Computed values

| compound | space group | case | functional | remark | result | expt. |
|---|---|---|---|---|---|---|
| RbSn4S8 | C2/m | - | r²SCAN+rVV10 | - | Sn–S nearest-neighbor distance 2.58 Å; Rb–S nearest-neighbor distance 3.37 Å | - |
| Co13Pt3 | P-6m2, No. 187 | S in an interstitial position | r2SCAN | - | E_bind (single S interstitial) -1.15 eV; ΔV on adding one S atom 16.5 Å3; net cell magnetic moment change ΔM for one added S atom -0.53 Bohr magnetons | - |
| BeZnSn2As4 | I-4 | electrons | r²SCAN + SOC | The undoped crystal's own electrons and holes change the coefficient by 10 μV/K or more up to 10¹⁸ per cm³ at 900 K, and the second set's often at heavier doping and lower temperature too. Those values hang on the gap, and on giving electrons and holes the same relaxation time. r2SCAN usually makes a gap too narrow. HSE06 gives these bands a gap of 1.09 eV | Seebeck coefficient α for a doping density of 1e+18/cm³ at 300 K -262 μV/K; Seebeck coefficient α for a doping density of 1e+19/cm³ at 300 K -154 μV/K; Seebeck coefficient α for a doping density of 1e+20/cm³ at 300 K -70 μV/K; Seebeck coefficient α for a doping density of 1e+21/cm³ at 300 K -42 μV/K | - |
| Ti5O9 | C2/m, No. 12 | - | r2SCAN | - | ρ 4.17 g/cm³; cohesion energy 6.73 eV/atom; density of states at the Fermi energy 0.388 per eV per atom | Ti5O9 (triclinic, P-1): density 4.31 g/cm³ (X-ray density), cohesive energy 6.5731 eV per atom (0 K) |
| CaRuCl6 | C2/m | - | r²SCAN+rVV10 | - | convex hull distance ΔE_hull 75 meV atom⁻¹; cohesion energy 3.57 eV/atom; ρ 2.56 g/cm³ | - |
| Sr2GdOsO6 | C2/m, No. 12 | - | r2SCAN | - | effective mass of electrons at an angle of 2° to the normal of the (100) plane 0.55 m₀; electron effective mass along a direction 2° from [001] 1.0 m₀; electron effective mass along [010] 1.1 m₀ | - |
| HgCd2SeS2 | Cmc21 | V on Cd's site, in the growth that favours it most | r²SCAN+rVV10 with HSE06 band edges | further charges may be stable | formation energy at the VBM for charge state +3 -0.49 eV; formation energy at the VBM for charge state +2 -0.39 eV; formation energy at the VBM for charge state +1 -0.12 eV | - |
| LaV2O6(IO3) | Pbcm, No. 57 | Zr-for-La substitution, chemical potentials set by the host's decomposition products | r²SCAN with HSE06 band edges | - | formation energy at the VBM for charge state +1 -0.70 eV; formation energy at the VBM for charge state 0 2.19 eV | - |
| Ca2La3GeAs2N | Cmcm, No. 63 | temperature: 300, bands: hse06, doping: 20 | Boltzmann transport at a constant relaxation time (r²SCAN's bands fitted to HSE06's, with spin-orbit coupling) | - | CRTA Seebeck coefficient α at an n-type carrier density of 10²⁰ cm⁻³ and 300 K -30 μV/K; conductivity effective mass at an electron concentration of 10²⁰ cm⁻³ and 300 K 0.21 m₀; Fermi surface complexity factor at 300 K for an electron concentration of 10²⁰ cm⁻³ 1.9; Seebeck coefficient at 300 K and a hole concentration of 10²⁰ cm⁻³ in the constant relaxation time approximation 23 μV/K; inertial (conductivity) effective mass at 300 K with 10²⁰ holes/cm³ 0.23 m₀; Fermi surface complexity factor at 300 K for a hole concentration of 10²⁰ cm⁻³ 1.3 | - |
| Cs3Li2PuBr9 | P-3m1 | - | r²SCAN+rVV10 | - | splitting between the top valence band and the next same-spin band 0.00 eV | - |
| SeO2 | P42/mbc, No. 135 | - | r²SCAN+rVV10 and r²SCAN | - | electron Fröhlich parameter α_e 1.83; e⁻ polaron binding energy 123 meV; conduction-band polaron mass 1.1 m₀; Fröhlich coupling constant α for holes 2.74; hole-polaron binding energy E_b 187 meV; polaron-renormalized hole effective mass 2.8 m₀ | - |
| TlCu2Te2 | I4/mmm | (103) surface | r²SCAN+rVV10 | - | work function φ 4.8 eV | - |
| RuSi4P4 | P1, No. 1 | - | r2SCAN | signs depend on the cell's orientation | ionic contribution to the electro-optic coefficient r22 0.17 pm/V; ionic contribution to the electro-optic coefficient r11 0.11 pm/V; ionic contribution to the electro-optic coefficient r32 0.28 pm/V; ionic contribution to the electro-optic coefficient r12 0.25 pm/V; ionic contribution to the electro-optic coefficient r33 0.08 pm/V; ionic contribution to the electro-optic coefficient r23 0.02 pm/V | - |
| RhPt3Si4 | Pm | - | r2SCAN | - | number of electrons in occupied 4d states per Rh atom 8.4; Rh 4d-band center vs. E_F (occupied states) -3.72 eV; number of electrons in occupied 5d states per Pt atom 8.9; Pt 5d-band center vs. E_F (occupied states) -5.00 eV; number of electrons in occupied 3p states per Si atom 2.7; Si 3p-band center vs. E_F (occupied states) -5.01 eV | - |
| Ti3Ni12Al | Im-3m, No. 229 | - | r2SCAN | - | ΔH_f -0.5 eV/atom | - |
| InSbSe | Pm, No. 6 | vacant Se site, Wyckoff site 1b, x = 0.08, y = 0.5, z = 0.81 | r²SCAN+rVV10 with HSE06 band edges | - | emission FWHM at 300 K for hole capture in charge state -1 0.21 eV | - |
| Ba2O2Te | C2/m | - | HSE06 | - | ΔH_f -1.9 eV/atom | - |
| Sr2HfZrP4 | P2/m, No. 10 | - | r2SCAN | - | C44 68.2 GPa; C55 67.8 GPa; C66 55.9 GPa; C15 -21.9 GPa; C25 21.9 GPa; C35 0.1 GPa | - |
| Ag2InPaI8 | P-1, No. 2 | - | r²SCAN+rVV10 | - | ΔH_f -0.7 eV/atom | - |
| Mg4TeS3 | R3m, No. 160 | - | Boltzmann equation in r²SCAN+rVV10 | - | relative coherence contribution to the lattice thermal conductivity at 300 K (BTE, r2SCAN) 1.45 %; ratio of κ_L in the most conductive direction to that in the least conductive at 300 K (Boltzmann transport, r²SCAN) 2.86; minimum over directions of the lattice thermal conductivity κ_l at 300 K from r2SCAN Boltzmann transport 5.23 W m-1 K-1; mean relative phonon linewidth at 300 K (BTE, r2SCAN) 0.78 %; average κ_lat (r2SCAN+vdW, 300 K) 11.7 W m-1 K-1 | - |
| CaScF5 | C2/c | - | r2SCAN | - | convex hull distance ΔE_hull 35 meV atom⁻¹; cohesion energy 5.72 eV/atom; ρ 2.77 g/cm³ | - |
| InTiMoO6 | P42nm, No. 102 | - | HSE06 | - | largest absolute integrated magnetization in any Mo atomic sphere 0.53 Bohr magnetons | - |
| Ag2Cu4Ta2TeSe7 | Cm | - | r²SCAN+rVV10 | - | average volume per atom 25 A^3/atom | - |
| PbHfCl6 | P42/m, No. 84 | - | the Bethe-Salpeter equation (on r²SCAN's bands) | - | BSE-calculated electron–hole binding energy of the lowest-lying spin-singlet exciton 1.104 eV; E(S_1) − E(T_1) 71.5 meV; first bright exciton's oscillator strength in its most strongly absorbed polarisation 4.9 per nm³; total oscillator strength f_tot of the first bright exciton 1.64 per nm³; splitting between the lowest singlet and the first non-dark singlet 147 meV; energy of the first bright exciton relative to the lowest singlet exciton 147 meV | - |
| VGe | P213, No. 198 | - | r2SCAN | - | average volume per atom 14 A^3/atom | - |
| YPd2In | P63/mmc, No. 194 | - | r2SCAN | - | Pd–In nearest-neighbor distance 2.75 Å; Y–Pd nearest-neighbor distance 2.99 Å | - |
| beta-MoB2 | - | - | r²SCAN+rVV10 | - | G 240 GPa; tensile modulus 574 GPa | MoB2 (phase not stated): Young's modulus 569 GPa |
| Ce2Ta2O7Cl2 | C2/m, No. 12 | - | r²SCAN+U | - | largest sphere-integrated spin magnetic moment 0.93 Bohr magnetons | - |
| Sc4Bi3Se | Cmmm, No. 65 | - | r2SCAN | - | electron–phonon coupling constant λ 0.24; proportion of the total e-ph coupling strength λ carried by the three lowest-lying branches 9 %; critical temperature for superconductivity 0.00 K; anisotropic superconducting transition temperature 0.00 K; phonon-enhanced Sommerfeld coefficient 8.0 mJ/(K² mol of formula units); electronic density of states N(E_F) for both spin directions 0.34 per eV per atom | - |
| Ba2InO3F | P4/nmm, No. 129 | Ba on the In site | r²SCAN with HSE06 band edges | further charges may be stable | ZPL (e⁻ capture at q = 0) 2.61 eV; lattice relaxation energy for electron capture by the 0 charge state 0.75 eV; mean phonon energy ħω for electron capture at q = 0 40 meV; classical nonradiative multiphonon (NMP) barrier for electron capture in charge state 0 1.15 eV; PL band maximum ħω_max for radiative capture of a CBM electron in charge state 0 1.86 eV; emission bandwidth at 300 K for electron capture by a center of charge 0 0.51 eV | - |
| TmBN2 | R-3m, No. 166 | - | HSE06 | 4f levels left out | computed E_gap 4.0 eV | - |
| Ag3GaSiO5 | C2/c | - | r2SCAN | - | net magnetic moment μ 0.0 μ_B/atom | - |